PtSTe [No. 156]
functional: r²SCAN+rVV10
interband part of Im ε(ω) at a photon energy of 0.5 eV: 5.0
interband part of Im ε(ω) at a photon energy of 0.75 eV: 15
interband part of Im ε(ω) at a photon energy of 1 eV: 30
interband part of Im ε(ω) at a photon energy of 1.25 eV: 51
interband part of Im ε(ω) at a photon energy of 1.5 eV: 32
interband part of Im ε(ω) at a photon energy of 2 eV: 25

ScMo2AlC2 [P63/mmc]
functional: r²SCAN
interband part of Im ε(ω) at a photon energy of 3 eV: 16
interband part of Im ε(ω) at a photon energy of 5 eV: 13

BaRhIn6 [P4/mmm]
functional: r²SCAN
interband part of Im ε(ω) at a photon energy of 3 eV: 12
interband part of Im ε(ω) at a photon energy of 5 eV: 5.1

AsLa4Se3 [No. 139]
functional: r²SCAN+rVV10
interband part of Im ε(ω) at a photon energy of 0.5 eV: 4.9
interband part of Im ε(ω) at a photon energy of 0.75 eV: 1.4
interband part of Im ε(ω) at a photon energy of 1 eV: 1.1
interband part of Im ε(ω) at a photon energy of 1.25 eV: 0.92
interband part of Im ε(ω) at a photon energy of 1.5 eV: 1.1
interband part of Im ε(ω) at a photon energy of 2 eV: 1.8

Ba3CaSn3 [No. 63]
functional: r²SCAN
interband part of Im ε(ω) at a photon energy of 3 eV: 10
interband part of Im ε(ω) at a photon energy of 5 eV: 5.0

GaYZn [No. 187]
functional: r²SCAN
interband part of Im ε(ω) at a photon energy of 0.5 eV: 37
interband part of Im ε(ω) at a photon energy of 0.75 eV: 16
interband part of Im ε(ω) at a photon energy of 1 eV: 11
interband part of Im ε(ω) at a photon energy of 1.25 eV: 15
interband part of Im ε(ω) at a photon energy of 1.5 eV: 28
interband part of Im ε(ω) at a photon energy of 2 eV: 11

CHf3Zn3 [No. 227]
functional: r²SCAN
interband part of Im ε(ω) at a photon energy of 3 eV: 10
interband part of Im ε(ω) at a photon energy of 5 eV: 11

HfPPd5 [No. 123]
functional: r²SCAN
interband part of Im ε(ω) at a photon energy of 3 eV: 16
interband part of Im ε(ω) at a photon energy of 5 eV: 9.9

Ca3Cu4 [Cmcm]
functional: r²SCAN
interband part of Im ε(ω) at a photon energy of 0.5 eV: 100
interband part of Im ε(ω) at a photon energy of 0.75 eV: 55
interband part of Im ε(ω) at a photon energy of 1 eV: 40
interband part of Im ε(ω) at a photon energy of 1.25 eV: 27
interband part of Im ε(ω) at a photon energy of 1.5 eV: 16
interband part of Im ε(ω) at a photon energy of 2 eV: 9.0

AgAlCa4 [No. 123]
functional: r²SCAN
interband part of Im ε(ω) at a photon energy of 3 eV: 4.4
interband part of Im ε(ω) at a photon energy of 5 eV: 2.7

PrRh2Si2 [No. 139]
functional: r²SCAN
interband part of Im ε(ω) at a photon energy of 3 eV: 12
interband part of Im ε(ω) at a photon energy of 5 eV: 7.7

AuPt3Sc4 [No. 166]
functional: r²SCAN
interband part of Im ε(ω) at a photon energy of 0.5 eV: 86
interband part of Im ε(ω) at a photon energy of 0.75 eV: 19
interband part of Im ε(ω) at a photon energy of 1 eV: 9.8
interband part of Im ε(ω) at a photon energy of 1.25 eV: 7.0
interband part of Im ε(ω) at a photon energy of 1.5 eV: 6.0
interband part of Im ε(ω) at a photon energy of 2 eV: 5.2

GaIrMnNi [No. 119]
functional: r²SCAN
interband part of Im ε(ω) at a photon energy of 0.5 eV: 14
interband part of Im ε(ω) at a photon energy of 0.75 eV: 28
interband part of Im ε(ω) at a photon energy of 1 eV: 45
interband part of Im ε(ω) at a photon energy of 1.25 eV: 45
interband part of Im ε(ω) at a photon energy of 1.5 eV: 35
interband part of Im ε(ω) at a photon energy of 2 eV: 36

CuGe4HfZr [No. 63]
functional: r²SCAN
interband part of Im ε(ω) at a photon energy of 0.5 eV: 38
interband part of Im ε(ω) at a photon energy of 0.75 eV: 38
interband part of Im ε(ω) at a photon energy of 1 eV: 44
interband part of Im ε(ω) at a photon energy of 1.25 eV: 34
interband part of Im ε(ω) at a photon energy of 1.5 eV: 31
interband part of Im ε(ω) at a photon energy of 2 eV: 27

Hf2AuAl2 [C2/m]
functional: r²SCAN
interband part of Im ε(ω) at a photon energy of 0.5 eV: 69
interband part of Im ε(ω) at a photon energy of 0.75 eV: 45
interband part of Im ε(ω) at a photon energy of 1 eV: 34
interband part of Im ε(ω) at a photon energy of 1.25 eV: 30
interband part of Im ε(ω) at a photon energy of 1.5 eV: 24
interband part of Im ε(ω) at a photon energy of 2 eV: 19

Eu5In2Sb6 [No. 55]
functional: r²SCAN+rVV10
interband part of Im ε(ω) at a photon energy of 0.5 eV: 17
interband part of Im ε(ω) at a photon energy of 0.75 eV: 8.6
interband part of Im ε(ω) at a photon energy of 1 eV: 8.0
interband part of Im ε(ω) at a photon energy of 1.25 eV: 7.5
interband part of Im ε(ω) at a photon energy of 1.5 eV: 6.9
interband part of Im ε(ω) at a photon energy of 2 eV: 8.7

SbTeY2 [No. 160]
functional: r²SCAN+rVV10
interband part of Im ε(ω) at a photon energy of 0.5 eV: 0.01
interband part of Im ε(ω) at a photon energy of 0.75 eV: 1.9
interband part of Im ε(ω) at a photon energy of 1 eV: 8.2
interband part of Im ε(ω) at a photon energy of 1.25 eV: 14
interband part of Im ε(ω) at a photon energy of 1.5 eV: 11
interband part of Im ε(ω) at a photon energy of 2 eV: 5.4

HfTiInC [P-6m2]
functional: r²SCAN
interband part of Im ε(ω) at a photon energy of 0.5 eV: 22
interband part of Im ε(ω) at a photon energy of 0.75 eV: 25
interband part of Im ε(ω) at a photon energy of 1 eV: 29
interband part of Im ε(ω) at a photon energy of 1.25 eV: 19
interband part of Im ε(ω) at a photon energy of 1.5 eV: 22
interband part of Im ε(ω) at a photon energy of 2 eV: 19

N6NbSc2Zr3 [No. 12]
functional: r²SCAN
interband part of Im ε(ω) at a photon energy of 3 eV: 1.2
interband part of Im ε(ω) at a photon energy of 5 eV: 6.5

Sr2YRh4Sb3 [P-4m2]
functional: r²SCAN
interband part of Im ε(ω) at a photon energy of 0.5 eV: 41
interband part of Im ε(ω) at a photon energy of 0.75 eV: 37
interband part of Im ε(ω) at a photon energy of 1 eV: 29
interband part of Im ε(ω) at a photon energy of 1.25 eV: 18
interband part of Im ε(ω) at a photon energy of 1.5 eV: 12
interband part of Im ε(ω) at a photon energy of 2 eV: 11

GdPt2In [P63/mmc]
functional: r²SCAN
interband part of Im ε(ω) at a photon energy of 3 eV: 11
interband part of Im ε(ω) at a photon energy of 5 eV: 8.8

B2Cr2Si [No. 65]
functional: r²SCAN
interband part of Im ε(ω) at a photon energy of 3 eV: 12
interband part of Im ε(ω) at a photon energy of 5 eV: 9.9

AgCuMg4Pd2 [No. 166]
functional: r²SCAN
interband part of Im ε(ω) at a photon energy of 3 eV: 6.2
interband part of Im ε(ω) at a photon energy of 5 eV: 3.6

Ba2Mg6Zn3 [P-62m]
functional: r²SCAN
interband part of Im ε(ω) at a photon energy of 3 eV: 6.4
interband part of Im ε(ω) at a photon energy of 5 eV: 2.0